r²SCAN predicts that the (10-17) surface of Hf2Ta2C3 (space group R-3m) (remark: on (10−17), next to Ta) has a barrier to splitting adsorbed H2O in r2SCAN of 0.20 eV, a transition-state energy for splitting H2O in r2SCAN of -0.606 eV and an energy of H2O's fragments side by side in r2SCAN of -2.50 eV.